First-principles data

monoclinic LiLa2RuO6 (P21/c) by r2SCAN, with HSE06's ε∞ -> highest zone-centre vibrational frequency including the LO shift 689 cm⁻¹, static birefringence 0.207